Calculated properties

Task: estimate the r2SCAN result for orthorhombic MnIr3Al4 (space group Pmmm).
Answer: states at the Fermi level 0.32 per eV per atom